V$_{2}$MoSi$_{6}$ in No. 21 was studied in r2SCAN meta-GGA, where its field gradient Vzz (V) equals -2.56 ×10²¹ V/m², its field gradient's asymmetry (V) equals 0.21, its quadrupole coupling size (V) equals 3.22 MHz, its highest NQR line (V) equals 0.687 MHz, its field gradient Vzz (Mo) equals -3.94 ×10²¹ V/m² and its field gradient's asymmetry (Mo) equals 0.10. Within r2SCAN meta-GGA, MgPtTeO$_{6}$ in No. 163 is found to have a field gradient Vzz (O) of -14.8 ×10²¹ V/m², a field gradient's asymmetry (O) of 0.40, a quadrupole coupling size (O) of 9.15 MHz and a highest NQR line (O) of 2.66 MHz. Within r2SCAN+rVV10, FrCuS in No. 63 is found to have a field gradient Vzz (S) of -4.79 ×10²¹ V/m², a field gradient's asymmetry (S) of 0.70, a quadrupole coupling size (S) of 8.03 MHz and a highest NQR line (S) of 4.33 MHz. Within r2SCAN+rVV10, C$_{18}$H$_{12}$N$_{2}$O$_{2}$Pt in No. 14 is found to have a field gradient Vzz (N) of -3.56 ×10²¹ V/m², a field gradient's asymmetry (N) of 0.06, a quadrupole coupling size (N) of 1.76 MHz, a highest NQR line (N) of 1.34 MHz, a field gradient Vzz (O) of 12.9 ×10²¹ V/m² and a field gradient's asymmetry (O) of 0.28. Within r2SCAN+rVV10, WO$_{2}$IBr in No. 9 is found to have a field gradient Vzz (W) of 40.0 ×10²¹ V/m², a field gradient's asymmetry (W) of 0.77, a field gradient Vzz (I) of 27.7 ×10²¹ V/m², a field gradient's asymmetry (I) of 0.80, a quadrupole coupling size (I) of 461 MHz and a highest NQR line (I) of 126 MHz. Within r2SCAN meta-GGA, Hf2Pt9Bi in P4/mmm is found to have a field gradient Vzz (Hf) of -1.58 ×10²¹ V/m², a field gradient's asymmetry (Hf) of 0.00, a quadrupole coupling size (Hf) of 129 MHz, a highest NQR line (Hf) of 27.6 MHz, a field gradient Vzz (Bi) of 20.2 ×10²¹ V/m² and a field gradient's asymmetry (Bi) of 0.00. Sr$_{2}$Pd$_{4}$AgSn$_{3}$ in No. 115 was studied in r2SCAN meta-GGA, where its field gradient Vzz (Sr) equals -0.98 ×10²¹ V/m², its field gradient's asymmetry (Sr) equals 0.88, its quadrupole coupling size (Sr) equals 7.23 MHz, its highest NQR line (Sr) equals 1.13 MHz, its field gradient Vzz (Ag) equals 4.45 ×10²¹ V/m² and its field gradient's asymmetry (Ag) equals 0.00. FeTiWO$_{6}$ in No. 102 was studied in r2SCAN+U, where its field gradient Vzz (W) equals -2.58 ×10²¹ V/m² and its field gradient's asymmetry (W) equals 0.97. Within r2SCAN meta-GGA, Ba3Pd4Sn2 in C2/m is found to have a field gradient Vzz (Sn) of 4.27 ×10²¹ V/m² and a field gradient's asymmetry (Sn) of 0.12. Within r2SCAN meta-GGA, Mg$_{3}$IrAg$_{2}$In$_{3}$ in No. 189 is found to have a field gradient Vzz (Mg) of 1.35 ×10²¹ V/m², a field gradient's asymmetry (Mg) of 0.62, a quadrupole coupling size (Mg) of 6.48 MHz, a highest NQR line (Mg) of 1.83 MHz and a field gradient's asymmetry (Ag) of 0.00. Within r2SCAN+U, Sr$_{4}$NiO$_{6}$ in No. 167 is found to have a field gradient Vzz (Ni) of -0.029 ×10²¹ V/m², a field gradient's asymmetry (Ni) of 0.00, a quadrupole coupling size (Ni) of 0.114 MHz, a highest NQR line (Ni) of 0.057 MHz, a field gradient Vzz (O) of 12.9 ×10²¹ V/m² and a field gradient's asymmetry (O) of 0.15. Zn$_{2}$FeIrO$_{6}$ in No. 14 was studied in r2SCAN+U, where its field gradient Vzz (Zn) equals -5.83 ×10²¹ V/m², its field gradient's asymmetry (Zn) equals 0.19, its quadrupole coupling size (Zn) equals 17.2 MHz, its highest NQR line (Zn) equals 5.12 MHz, its field gradient Vzz (Fe) equals 5.43 ×10²¹ V/m² and its field gradient's asymmetry (Fe) equals 0.96. CuNiF$_{4}$ in No. 65 was studied in r2SCAN+U, where its field gradient Vzz (Cu) equals 30.3 ×10²¹ V/m², its field gradient's asymmetry (Cu) equals 0.16, its quadrupole coupling size (Cu) equals 161 MHz, its highest NQR line (Cu) equals 80.9 MHz, its field gradient Vzz (Ni) equals -4.82 ×10²¹ V/m² and its field gradient's asymmetry (Ni) equals 0.02. HfV$_{4}$Mo$_{5}$ in No. 123 was studied in r2SCAN meta-GGA, where its field gradient Vzz (Hf) equals -2.85 ×10²¹ V/m², its field gradient's asymmetry (Hf) equals 0.00, its quadrupole coupling size (Hf) equals 232 MHz and its highest NQR line (Hf) equals 49.7 MHz. Within r2SCAN meta-GGA, ZrCuGa$_{5}$ in No. 123 is found to have a field gradient Vzz (Zr) of -3.10 ×10²¹ V/m², a field gradient's asymmetry (Zr) of 0.00, a quadrupole coupling size (Zr) of 13.2 MHz, a highest NQR line (Zr) of 3.96 MHz, a field gradient Vzz (Cu) of 1.42 ×10²¹ V/m² and a field gradient's asymmetry (Cu) of 0.00. Zr3IrCu2 in Cmmm was studied in r2SCAN meta-GGA, where its field gradient Vzz (Cu) equals -0.30 ×10²¹ V/m², its field gradient's asymmetry (Cu) equals 0.79, its quadrupole coupling size (Cu) equals 1.58 MHz and its highest NQR line (Cu) equals 0.869 MHz. Within r2SCAN meta-GGA, BaYZn$_{2}$ in No. 123 is found to have a field gradient Vzz (Ba) of -10.8 ×10²¹ V/m², a field gradient's asymmetry (Ba) of 0.00, a quadrupole coupling size (Ba) of 61.4 MHz, a highest NQR line (Ba) of 30.7 MHz, a field gradient Vzz (Y) of 7.51 ×10²¹ V/m² and a field gradient's asymmetry (Y) of 0.00. Sr$_{3}$Mg$_{2}$In$_{7}$ in No. 166 was studied in r2SCAN meta-GGA, where its field gradient Vzz (Mg) equals -0.70 ×10²¹ V/m², its field gradient's asymmetry (Mg) equals 0.00, its quadrupole coupling size (Mg) equals 3.36 MHz and its highest NQR line (Mg) equals 1.01 MHz. CsIn(HPO$_{4}$)$_{2}$ in No. 14 was studied in r2SCAN meta-GGA, where its field gradient Vzz (Cs) equals 7.35 ×10²¹ V/m², its field gradient's asymmetry (Cs) equals 0.30, its quadrupole coupling size (Cs) equals 0.609 MHz, its highest NQR line (Cs) equals 0.129 MHz, its field gradient Vzz (In) equals -2.84 ×10²¹ V/m² and its field gradient's asymmetry (In) equals 0.36. Within r2SCAN meta-GGA, Pd2Pt9Sb in P4/mmm is found to have a field gradient Vzz (Pd) of -1.43 ×10²¹ V/m², a field gradient's asymmetry (Pd) of 0.00, a quadrupole coupling size (Pd) of 22.8 MHz, a highest NQR line (Pd) of 6.83 MHz, a field gradient Vzz (Sb) of -2.37 ×10²¹ V/m² and a field gradient's asymmetry (Sb) of 0.00. Ca2MnFeO5 in Pnma was studied in r2SCAN+U, where its field gradient Vzz (Ca) equals 2.53 ×10²¹ V/m², its field gradient's asymmetry (Ca) equals 0.68, its quadrupole coupling size (Ca) equals 2.49 MHz, its highest NQR line (Ca) equals 0.508 MHz, its field gradient Vzz (Mn) equals -2.80 ×10²¹ V/m² and its field gradient's asymmetry (Mn) equals 0.53. Within r2SCAN meta-GGA, MgPd$_{3}$Zn$_{3}$ in No. 166 is found to have a field gradient Vzz (Mg) of 2.46 ×10²¹ V/m², a field gradient's asymmetry (Mg) of 0.00, a quadrupole coupling size (Mg) of 11.9 MHz, a highest NQR line (Mg) of 3.56 MHz, a field gradient Vzz (Pd) of 9.17 ×10²¹ V/m² and a field gradient's asymmetry (Pd) of 0.13. KAgAlF$_{6}$ in No. 5 was studied in r2SCAN meta-GGA, where its field gradient Vzz (Al) equals 1.05 ×10²¹ V/m², its field gradient's asymmetry (Al) equals 0.42, its quadrupole coupling size (Al) equals 3.73 MHz and its highest NQR line (Al) equals 1.08 MHz. Na3In3SnO8 in R-3m was studied in r2SCAN meta-GGA, where its field gradient Vzz (Na) equals -0.54 ×10²¹ V/m², its field gradient's asymmetry (Na) equals 0.50, its quadrupole coupling size (Na) equals 1.37 MHz, its highest NQR line (Na) equals 0.711 MHz, its field gradient Vzz (In) equals 7.13 ×10²¹ V/m² and its field gradient's asymmetry (In) equals 0.06.